DFT results

[r2SCAN+U] Mg2MnCrO6 [R3]: unit-cell volume (hexagonal axes, Z = 3) = 285.6 Å³, volume per atom = 9.520 Å³
[DFT (r2SCAN)] CaNi₄As₃ [P4/mmm, tetragonal]: volume of the conventional unit cell = 121.0 Å³, number of formula units Z = 1
[r2SCAN+rVV10] Pt2Se3 [Cmcm]: unit-cell volume (Z = 4) = 468.5 Å³
[DFT (r2SCAN)] Nd₅Zr₃Ni₁₆As₁₂ [P6̄2m, hexagonal]: volume of the conventional unit cell (36 atoms) = 562.7 Å³, volume per atom = 15.63 Å³